Li₈OSe₃ in Pm-3m, #221; PBEsol (remark: doubtful: the cell and its end members may not have kept one structure); energy relative to the composition-weighted average of Li₂O and Li₂Se in their Fm-3m forms: 112.0 meV/atom